r2SCAN+rVV10 predicts that HfTiCBr₂ (P3m1) has a unit-cell volume (5 atoms) of 91.55 Å³.
r2SCAN+rVV10 gives InCr₂BS₆ (Pnma) a volume of the conventional unit cell of 712.4 Å³ and a number of formula units Z of 4.
DFT-r2SCAN predicts that antifluorite disodium selenide has a unit cell volume (12 atoms) of 312.4 Å³.
vdW-DF2 gives kagome Fe₃Sn₂ a unit cell volume (hexagonal axes) of 536.4 Å³ and a number of formula units Z of 6.
DFT-r2SCAN gives VMoCu₁₄ (Imm2) a unit cell volume of 385.3 Å³, a number of formula units Z of 2 and a volume per atom of 12.04 Å³.
DFT-HSE06 predicts that RuNi₆Cu (P4/mmm) has a cell volume of 91.72 Å³ and a number of atoms in the cell of 8.
DFT-PBEsol gives TiTaSi (P4/nmm) a conventional cell volume of 97.29 Å³ and a number of formula units Z of 2.
DFT-r2SCAN predicts that Rb₂K₂AgAuAs₂ (Pm) has a unit-cell volume of 501.5 Å³ and a number of atoms in the cell of 16.
DFT-PBEsol predicts that hcp Cr (P63/mmc) has a cell volume V of 22.92 Å³ and a number of atoms in the cell of 2.
DFT (LDA) gives vacancy-ordered double perovskite rubidium hexachlorotitanate(IV) (Fm3̄m) a unit cell volume (Z = 4) of 872.1 Å³.
DFT-r2SCAN predicts that Si₁₆C₁₅N (I4̄3m) has a unit cell volume of 656.0 Å³ and a number of atoms in the cell of 64.
r2SCAN+rVV10 predicts that Cs₂GdHoSe₄ (P3̄m1) has a unit-cell volume of 255.7 Å³, a number of formula units Z of 1 and a volume per atom of 31.96 Å³.
DFT-r2SCAN predicts that AgCr₂S₄ (Fd3̄m) has a unit cell volume (56 atoms) of 1043 Å³ and a volume per atom of 18.63 Å³.
DFT-PBEsol predicts that Bi2FeRuO6 (R3) has a cell volume (hexagonal axes, Z = 3) of 363.2 Å³.
DFT-HSE06 gives Na2AlScTeSe3 (C2/m) a unit-cell volume (Z = 4) of 759.3 Å³.
DFT-r2SCAN predicts that SrY2Se4 (C2/m) has a unit-cell volume (14 atoms) of 431.5 Å³ and a volume per atom of 30.82 Å³.